## RuRh₆Pt₅ [Immm]
DFT-r2SCAN results
E_hull: 7 meV per atom
E_coh: 5.64 eV per atom
density of states at the Fermi level: 1.41 per eV per atom
unrenormalised electronic heat capacity coefficient: 40.0 mJ/(mol K²)
mass density: 16.35 g cm⁻³
DFT+SOC formation energy: -0.033 eV per atom

## BaInTeO₆ [P312]
DFT-r2SCAN results
E_hull: 121 meV per atom
E_coh: 4.34 eV per atom
density of states at the Fermi level: 0.68 per eV per atom
unrenormalised electronic heat capacity coefficient: 14.40 mJ/(mol K²)
mass density: 5.38 g cm⁻³
DFT+SOC formation energy: -1.689 eV per atom

## SrLa2SbN [P4/mmm]
r²SCAN+rVV10 results
E_hull: 104 meV per atom
E_coh: 4.79 eV per atom
density of states at the Fermi level: 0.62 per eV per atom
unrenormalised electronic heat capacity coefficient: 7.30 mJ/(mol K²)
mass density: 6.33 g cm⁻³
DFT+SOC formation energy: -1.195 eV per atom

## Ce₂Ru₂In₃ [Pnma]
DFT-r2SCAN results
E_hull: 11 meV per atom
E_coh: 4.55 eV per atom
density of states at the Fermi level: 0.48 per eV per atom
unrenormalised electronic heat capacity coefficient: 7.84 mJ/(mol K²)
mass density: 8.75 g cm⁻³